Calculated properties

monoclinic La₄IrTe₂S (P2/m, No. 10) by r2SCAN+rVV10 -> energy above hull 19 meV/atom, cohesive energy 5.80 eV/atom, states at Fermi level 0.72 per eV per atom, unenhanced Sommerfeld coefficient 13.68 mJ/(mol K²), density 7.13 g/cm³, formation energy with spin-orbit coupling -1.714 eV/atom
tetragonal Pd₄Cu (I4/mmm, No. 139) by DFT (r2SCAN) -> energy above hull 4 meV/atom, cohesive energy 4.10 eV/atom, states at Fermi level 1.29 per eV per atom, unenhanced Sommerfeld coefficient 15.15 mJ/(mol K²), density 11.38 g/cm³
orthorhombic Mg₂InN (Cmcm, No. 63) by DFT (r2SCAN) -> energy above hull 61 meV/atom, cohesive energy 3.21 eV/atom, states at Fermi level 0.11 per eV per atom, unenhanced Sommerfeld coefficient 1.04 mJ/(mol K²), density 4.39 g/cm³
Sc4Rh2PtZn (R-3m) by DFT (r2SCAN) -> energy above hull 29 meV/atom, cohesive energy 5.22 eV/atom, states at Fermi level 0.46 per eV per atom, unenhanced Sommerfeld coefficient 8.56 mJ/(mol K²), density 7.77 g/cm³, formation energy with spin-orbit coupling -0.948 eV/atom